First-principles data

r²SCAN + spin-orbit coupling predicts that Ag₃Cl₃F₂ (Cm) has a r2SCAN gap with the coupling of 0.06 eV.